Computed values

ordered ZnTe₀.₅Se₀.₅ [No. 115], (001) slab, top layer half a layer of Zn, then Se, from the bulk band edges by HSE06 => E_vac − E_VBM 5.65 eV
SrCu₂GeS₄ [No. 154], (101̄0) slab, top layer S, then S and Sr, from the bulk band edges by HSE06 => E_vac − E_VBM 5.55 eV